Simulation summary

| Compound | Symmetry | System | Theory | Calculated energy band gap [eV] | experimental value |
|---|---|---|---|---|---|
| KMo2O4 | P-1 | - | HSE | 1.28 | - |
| C9H16B10N2 | P-1 | - | HSE | 4.77 | - |
| MgNi2Ge | Fm-3m | - | r²SCAN | 0.00 | - |
| Mn2Co3Zn | P-3m1 | - | BEEF-vdW | 0.00 | - |
| BaSrCo2Ga2Sn4 | Amm2 | - | r²SCAN | 0.00 | - |
| FeNi7B4 | Cmm2 | under +3% shear between [001] and [010] | HSE | 0.00 | - |
| KCaCl3 (potassium calcium chloride) | Cmcm | - | HSE | 6.84 | - |
| Ag2Se (silver selenide) | Cmcm | in the Ag2S lattice | HSEsol | 1.58 | unstrained Ag2Se (orthorhombic, P212121): band gap 0.15 eV |